Task: estimate the DFT (r2SCAN) result for tetragonal Sr<sub>4</sub>AgGa (P4/mmm, #123).
Answer: E<sub>hull</sub> 35 meV atom⁻¹, cohesive energy E<sub>c</sub> 2.38 eV per atom, density of states at the Fermi level 0.54 per eV per atom, bare Sommerfeld coefficient 7.56 mJ/(mol K²) and density 3.87 g/cm^3

Q: What does DFT (r2SCAN) give for orthorhombic CrRu<sub>3</sub>Al<sub>2</sub> (Cmmm, #65)?
A: The E<sub>hull</sub> is 0.0 meV atom⁻¹, the cohesive energy E<sub>c</sub> is 5.42 eV per atom, the density of states at the Fermi level is 0.52 per eV per atom, the bare Sommerfeld coefficient is 7.38 mJ/(mol K²) and the density is 8.64 g/cm^3.

Q: What does r2SCAN+rVV10 give for monoclinic ScGe<sub>3</sub>Te<sub>6</sub> (P2<sub>1</sub>/m, #11)?
A: The E<sub>hull</sub> is 87 meV atom⁻¹, the cohesive energy E<sub>c</sub> is 3.46 eV per atom, the density of states at the Fermi level is 0.16 per eV per atom, the bare Sommerfeld coefficient is 3.7 mJ/(mol K²), the density is 5.85 g/cm^3 and the E<sub>form</sub> (SOC) is -0.312 eV per atom.

Q: What does PBEsol+DMFT give for the (11-20) facet of trigonal TiCo<sub>2</sub>P<sub>2</sub> (P-3m1, #164) (3.6 Å thick film) (remark: doubtful: the result may owe much to the strain of another method's geometry)?
A: The electronic specific heat coefficient is 88.95 mJ/(mol K²).

Task: estimate the DFT (r2SCAN) result for tetragonal TiPd<sub>3</sub>In<sub>2</sub> (P4/mmm, #123).
Answer: E<sub>hull</sub> 13 meV atom⁻¹, cohesive energy E<sub>c</sub> 4.22 eV per atom, density of states at the Fermi level 0.30 per eV per atom, bare Sommerfeld coefficient 4.20 mJ/(mol K²) and density 9.77 g/cm^3

Q: What does DFT (r2SCAN) give for trigonal Y<sub>3</sub>As<sub>2</sub>S (P-3m1, #164)?
A: The E<sub>hull</sub> is 13 meV atom⁻¹, the cohesive energy E<sub>c</sub> is 5.51 eV per atom, the density of states at the Fermi level is 0.25 per eV per atom, the bare Sommerfeld coefficient is 3.54 mJ/(mol K²) and the density is 5.28 g/cm^3.

Q: What does DFT (r2SCAN) give for tetragonal Sr<sub>2</sub>LaAu (P4mm, #99)?
A: The E<sub>hull</sub> is 71 meV atom⁻¹, the cohesive energy E<sub>c</sub> is 3.13 eV per atom, the density of states at the Fermi level is 0.66 per eV per atom, the bare Sommerfeld coefficient is 6.24 mJ/(mol K²), the density is 5.41 g/cm^3 and the E<sub>form</sub> (SOC) is -0.399 eV per atom.

In the lab, BaUO4 (Pbcm) shows a heat capacity of 143.8 J/(mol K) (orthorhombic, 298.15 K, cryogenic adiabatic calorimetry).
Task: estimate the DFT (r2SCAN) result for BaUO4 (Pbcm).
Answer: C<sub>V</sub> at 50 K 31.2 J/(mol K), C<sub>V</sub> at 100 K 66.6 J/(mol K), C<sub>V</sub> at 200 K 106.8 J/(mol K), C<sub>V</sub> at 298 K 124.8 J/(mol K), C<sub>V</sub> at 600 K 141.6 J/(mol K) and C<sub>V</sub> at 1000 K 147.0 J/(mol K)

Q: What does DFT (r2SCAN) give for orthorhombic Ti<sub>2</sub>TaCo<sub>3</sub> (Imma, #74)?
A: The E<sub>hull</sub> is 11 meV atom⁻¹, the cohesive energy E<sub>c</sub> is 5.58 eV per atom, the density of states at the Fermi level is 0.60 per eV per atom, the bare Sommerfeld coefficient is 8.52 mJ/(mol K²), the density is 9.14 g/cm^3 and the E<sub>form</sub> (SOC) is -0.333 eV per atom.

Task: estimate the PET-MAD, harmonic, at constant volume, on a structure that the potential relaxed and DFT didn't result for hexagonal IrSF (P6<sub>1</sub>, #169).
Answer: harmonic phonon heat capacity at 298 K calculated with a machine-learned potential 62.7 J/(mol K)

Q: What does DFT (r2SCAN) give for YSc2AgN (P4/mmm)?
A: The E<sub>hull</sub> is 70 meV atom⁻¹, the cohesive energy E<sub>c</sub> is 4.91 eV per atom, the density of states at the Fermi level is 0.63 per eV per atom, the bare Sommerfeld coefficient is 7.40 mJ/(mol K²) and the density is 5.31 g/cm^3.

Task: estimate the DFT (r2SCAN) result for SrMg2N2 (P-3m1).
Answer: vibrational entropy at 50 K 5.0 J/(mol K), vibrational entropy at 100 K 21.5 J/(mol K), vibrational entropy at 200 K 62.5 J/(mol K), vibrational entropy at 298 K 99.0 J/(mol K), vibrational entropy at 600 K 176.0 J/(mol K) and vibrational entropy at 1000 K 237.5 J/(mol K)

Q: What does r2SCAN+rVV10 give for monoclinic Mn<sub>2</sub>PtS<sub>6</sub> (C2/m, #12)?
A: The C<sub>V</sub> at 50 K is 31.5 J/(mol K), the C<sub>V</sub> at 100 K is 92.7 J/(mol K), the C<sub>V</sub> at 200 K is 170.1 J/(mol K), the C<sub>V</sub> at 298 K is 197.1 J/(mol K), the C<sub>V</sub> at 600 K is 216.9 J/(mol K) and the C<sub>V</sub> at 1000 K is 221.4 J/(mol K).

Task: estimate the PBEsol+DMFT result for NiCo (Fddd).
Answer: electronic specific heat coefficient 51.94 mJ/(mol K²)

Task: estimate the PBEsol+DMFT result for orthorhombic CoAuInSb (Pmn2<sub>1</sub>, #31).
Answer: electronic specific heat coefficient 8.300 mJ/(mol K²)

Task: estimate the DFT (r2SCAN) result for hexagonal ScCuGa (P6<sub>3</sub>/mmc, #194).
Answer: E<sub>hull</sub> 20 meV atom⁻¹, cohesive energy E<sub>c</sub> 4.13 eV per atom, density of states at the Fermi level 0.45 per eV per atom, bare Sommerfeld coefficient 3.21 mJ/(mol K²) and density 6.03 g/cm^3

Q: What does DFT (r2SCAN) give for monoclinic Y<sub>3</sub>Sc<sub>4</sub>S<sub>8</sub> (C2/m, #12)?
A: The E<sub>hull</sub> is 25 meV atom⁻¹, the cohesive energy E<sub>c</sub> is 5.71 eV per atom, the density of states at the Fermi level is 0.39 per eV per atom, the bare Sommerfeld coefficient is 13.8 mJ/(mol K²) and the density is 3.80 g/cm^3.

Q: What does DFT (r2SCAN) give for cubic La<sub>6</sub>CoRuIn<sub>2</sub> (Fm-3m, #225)?
A: The E<sub>hull</sub> is 59 meV atom⁻¹, the cohesive energy E<sub>c</sub> is 4.30 eV per atom, the density of states at the Fermi level is 0.91 per eV per atom, the bare Sommerfeld coefficient is 21.6 mJ/(mol K²) and the density is 6.53 g/cm^3.

Task: estimate the r2SCAN, harmonic result for rhombohedral Sr<sub>6</sub>ScAl(BO<sub>3</sub>)<sub>6</sub> (R-3, #148) (element: Sr).
Answer: ω<sub>upper</sub>/ω<sub>lower</sub> of the lowest phonon gap (r2SCAN, 1 if none) 1.18, zero-point energy (r2SCAN) 90.9 meV atom⁻¹, DFT (r2SCAN) vibrational entropy at T = 298 K 550 J/(mol K), r2SCAN Sr-projected mean phonon frequency ⟨ω⟩ 141 cm^-1, ⟨F⟩_Sr (r²SCAN) 123 N/m and square root of the one-axis MSD of strontium atoms at 0 K calculated with the r²SCAN functional 0.0395 Å

Q: What does DFT (r2SCAN) give for monoclinic Tl<sub>3</sub>Cr<sub>2</sub>VSe<sub>6</sub> (C2/m, #12)?
A: The E<sub>hull</sub> is 19 meV atom⁻¹, the cohesive energy E<sub>c</sub> is 3.49 eV per atom, the density of states at the Fermi level is 0.24 per eV per atom, the bare Sommerfeld coefficient is 6.8 mJ/(mol K²), the density is 7.27 g/cm^3 and the E<sub>form</sub> (SOC) is -0.699 eV per atom.

Q: What does r2SCAN+U give for olivine MgCoSiO<sub>4</sub>?
A: The vibrational entropy at 50 K is 3.5 J/(mol K), the vibrational entropy at 100 K is 18.9 J/(mol K), the vibrational entropy at 200 K is 63.7 J/(mol K), the vibrational entropy at 298 K is 106.4 J/(mol K), the vibrational entropy at 600 K is 204.4 J/(mol K) and the vibrational entropy at 1000 K is 287.0 J/(mol K).

Q: What does DFT (r2SCAN) give for monoclinic La<sub>6</sub>Co<sub>3</sub>Zn (P2<sub>1</sub>/m, #11)?
A: The E<sub>hull</sub> is 115 meV atom⁻¹, the cohesive energy E<sub>c</sub> is 3.93 eV per atom, the density of states at the Fermi level is 0.74 per eV per atom, the bare Sommerfeld coefficient is 17.5 mJ/(mol K²) and the density is 6.40 g/cm^3.

Task: estimate the PBEsol+DMFT result for rhombohedral V<sub>3</sub>Mn<sub>3</sub>Sb<sub>2</sub> (R32, #155).
Answer: electronic specific heat coefficient 30.752 mJ/(mol K²)

Task: estimate the r2SCAN+rVV10 result for monoclinic TlAgI<sub>3</sub> (P2<sub>1</sub>/m, #11).
Answer: E<sub>hull</sub> 86 meV atom⁻¹, cohesive energy E<sub>c</sub> 2.30 eV per atom, density of states at the Fermi level 0.41 per eV per atom, bare Sommerfeld coefficient 4.85 mJ/(mol K²), density 6.47 g/cm^3 and E<sub>form</sub> (SOC) -0.296 eV per atom